PdY$_2$BaO$_5$ (P4/mbm, No. 127), electrons by HSE06+SOC => thermoelectric power (TEP) at 600 K with doping of 1e+18 per cubic centimetre -796 μV K⁻¹, thermoelectric power (TEP) at 600 K with doping of 1e+19 per cubic centimetre -597 μV K⁻¹, thermoelectric power (TEP) at 600 K with doping of 1e+20 per cubic centimetre -399 μV K⁻¹, thermoelectric power (TEP) at 600 K with doping of 1e+21 per cubic centimetre -200 μV K⁻¹
bismuth scandate (Pnma, No. 62), electrons by r2SCAN+SOC => thermoelectric power (TEP) at 600 K with doping of 1e+18 per cubic centimetre -752 μV K⁻¹, thermoelectric power (TEP) at 600 K with doping of 1e+19 per cubic centimetre -553 μV K⁻¹, thermoelectric power (TEP) at 600 K with doping of 1e+20 per cubic centimetre -356 μV K⁻¹, thermoelectric power (TEP) at 600 K with doping of 1e+21 per cubic centimetre -166 μV K⁻¹
KCdCl3 (Pnma), holes by HSE06+SOC => thermoelectric power (TEP) at 600 K with doping of 1e+18 per cubic centimetre 801 μV K⁻¹, thermoelectric power (TEP) at 600 K with doping of 1e+19 per cubic centimetre 603 μV K⁻¹, thermoelectric power (TEP) at 600 K with doping of 1e+20 per cubic centimetre 405 μV K⁻¹, thermoelectric power (TEP) at 600 K with doping of 1e+21 per cubic centimetre 209 μV K⁻¹
InCa$_3$As$_2$N (Immm, No. 71), holes by r2SCAN+SOC (remark: The undoped crystal's own electrons and holes change the coefficient by 10 μV/K or more up to 10¹⁹ per cm³ at 300 K, up to 10²⁰ at 600 K and up to 10²⁰ at 900 K, and the second set's often at heavier doping and lower temperature too. Those values, of which some even have their sign reversed, hang on the gap, and on giving electrons and holes the same relaxation time. r2SCAN usually makes a gap too narrow. HSE06 gives these bands a gap of 0.02 eV) => thermoelectric power (TEP) at 600 K with doping of 1e+18 per cubic centimetre -90 μV K⁻¹, thermoelectric power (TEP) at 600 K with doping of 1e+19 per cubic centimetre -46 μV K⁻¹, thermoelectric power (TEP) at 600 K with doping of 1e+20 per cubic centimetre 153 μV K⁻¹, thermoelectric power (TEP) at 600 K with doping of 1e+21 per cubic centimetre 83 μV K⁻¹
TbKGeS$_4$ (P2$_1$, No. 4), holes by HSE => thermoelectric power (TEP) at 600 K with doping of 1e+18 per cubic centimetre 647 μV K⁻¹, thermoelectric power (TEP) at 600 K with doping of 1e+19 per cubic centimetre 449 μV K⁻¹, thermoelectric power (TEP) at 600 K with doping of 1e+20 per cubic centimetre 253 μV K⁻¹, thermoelectric power (TEP) at 600 K with doping of 1e+21 per cubic centimetre 88 μV K⁻¹
Pt2SeS (P-4m2), electrons by HSE06+SOC => thermoelectric power (TEP) at 600 K with doping of 1e+18 per cubic centimetre -634 μV K⁻¹, thermoelectric power (TEP) at 600 K with doping of 1e+19 per cubic centimetre -436 μV K⁻¹, thermoelectric power (TEP) at 600 K with doping of 1e+20 per cubic centimetre -244 μV K⁻¹, thermoelectric power (TEP) at 600 K with doping of 1e+21 per cubic centimetre -88 μV K⁻¹
rock-salt SrTe (Fm-3m), electrons by HSE06+SOC => thermoelectric power (TEP) at 600 K with doping of 1e+18 per cubic centimetre -567 μV K⁻¹, thermoelectric power (TEP) at 600 K with doping of 1e+19 per cubic centimetre -370 μV K⁻¹, thermoelectric power (TEP) at 600 K with doping of 1e+20 per cubic centimetre -183 μV K⁻¹, thermoelectric power (TEP) at 600 K with doping of 1e+21 per cubic centimetre -54 μV K⁻¹
Cu2Al2SeS3 (C2), electrons by HSE06+SOC => thermoelectric power (TEP) at 600 K with doping of 1e+18 per cubic centimetre -446 μV K⁻¹, thermoelectric power (TEP) at 600 K with doping of 1e+19 per cubic centimetre -261 μV K⁻¹, thermoelectric power (TEP) at 600 K with doping of 1e+20 per cubic centimetre -134 μV K⁻¹
perovskite potassium magnesium fluoride (Pm$\bar{3}$m, No. 221), electrons by HSE06+SOC => thermoelectric power (TEP) at 600 K with doping of 1e+18 per cubic centimetre -498 μV K⁻¹, thermoelectric power (TEP) at 600 K with doping of 1e+19 per cubic centimetre -302 μV K⁻¹, thermoelectric power (TEP) at 600 K with doping of 1e+20 per cubic centimetre -127 μV K⁻¹
barium antimonate (P$\bar{3}$1m, No. 162), holes by HSE06+SOC => thermoelectric power (TEP) at 600 K with doping of 1e+18 per cubic centimetre 861 μV K⁻¹, thermoelectric power (TEP) at 600 K with doping of 1e+19 per cubic centimetre 663 μV K⁻¹, thermoelectric power (TEP) at 600 K with doping of 1e+20 per cubic centimetre 464 μV K⁻¹, thermoelectric power (TEP) at 600 K with doping of 1e+21 per cubic centimetre 266 μV K⁻¹
ordered MoSe$_{0.5}$S$_{1.5}$ (P3m1, No. 156), holes by r2SCAN+SOC (remark: The undoped crystal's own electrons and holes change the coefficient by 10 μV/K or more up to 10¹⁹ per cm³ at 900 K, and the second set's often at heavier doping and lower temperature too. Those values hang on the gap, and on giving electrons and holes the same relaxation time. r2SCAN usually makes a gap too narrow. HSE06 gives these bands a gap of 1.16 eV) => thermoelectric power (TEP) at 600 K with doping of 1e+18 per cubic centimetre 552 μV K⁻¹, thermoelectric power (TEP) at 600 K with doping of 1e+19 per cubic centimetre 359 μV K⁻¹, thermoelectric power (TEP) at 600 K with doping of 1e+20 per cubic centimetre 172 μV K⁻¹, thermoelectric power (TEP) at 600 K with doping of 1e+21 per cubic centimetre 60 μV K⁻¹
Ag2BeSiTe4 (I-4, No. 82), electrons in the conduction band by HSE06+SOC => thermoelectric power (TEP) at 600 K with doping of 1e+18 per cubic centimetre -526 μV K⁻¹, thermoelectric power (TEP) at 600 K with doping of 1e+19 per cubic centimetre -331 μV K⁻¹, thermoelectric power (TEP) at 600 K with doping of 1e+20 per cubic centimetre -159 μV K⁻¹, thermoelectric power (TEP) at 600 K with doping of 1e+21 per cubic centimetre -70 μV K⁻¹
Rb$_2$H$_3$PO$_8$Se (Pc, No. 7), holes by r2SCAN+SOC (remark: The holes are so heavy that they may hop rather than move in bands, which the calculation assumes) => thermoelectric power (TEP) at 600 K with doping of 1e+18 per cubic centimetre 790 μV K⁻¹, thermoelectric power (TEP) at 600 K with doping of 1e+19 per cubic centimetre 591 μV K⁻¹, thermoelectric power (TEP) at 600 K with doping of 1e+20 per cubic centimetre 393 μV K⁻¹, thermoelectric power (TEP) at 600 K with doping of 1e+21 per cubic centimetre 194 μV K⁻¹
L12 YAl3 (Pm-3m), electrons by r2SCAN+SOC (remark: The undoped crystal's own electrons and holes change the coefficient by 10 μV/K or more up to 10²¹ per cm³ at 300 K, up to 10²¹ at 600 K and up to 10²¹ at 900 K, and the second set's often at heavier doping and lower temperature too. Those values hang on the overlap, and on giving electrons and holes the same relaxation time. r2SCAN can close a real gap. HSE06 gives these bands no gap) => thermoelectric power (TEP) at 600 K with doping of 1e+18 per cubic centimetre 0 μV K⁻¹, thermoelectric power (TEP) at 600 K with doping of 1e+19 per cubic centimetre 0 μV K⁻¹, thermoelectric power (TEP) at 600 K with doping of 1e+20 per cubic centimetre 0 μV K⁻¹, thermoelectric power (TEP) at 600 K with doping of 1e+21 per cubic centimetre 0 μV K⁻¹
lithium hypophosphite (C2/m, No. 12), electrons by HSE06+SOC => thermoelectric power (TEP) at 600 K with doping of 1e+18 per cubic centimetre -664 μV K⁻¹, thermoelectric power (TEP) at 600 K with doping of 1e+19 per cubic centimetre -467 μV K⁻¹, thermoelectric power (TEP) at 600 K with doping of 1e+20 per cubic centimetre -276 μV K⁻¹, thermoelectric power (TEP) at 600 K with doping of 1e+21 per cubic centimetre -114 μV K⁻¹
Bi$_4$La$_2$O$_9$ (C2, No. 5), electrons by r2SCAN+SOC => thermoelectric power (TEP) at 600 K with doping of 1e+18 per cubic centimetre -694 μV K⁻¹, thermoelectric power (TEP) at 600 K with doping of 1e+19 per cubic centimetre -495 μV K⁻¹, thermoelectric power (TEP) at 600 K with doping of 1e+20 per cubic centimetre -297 μV K⁻¹, thermoelectric power (TEP) at 600 K with doping of 1e+21 per cubic centimetre -109 μV K⁻¹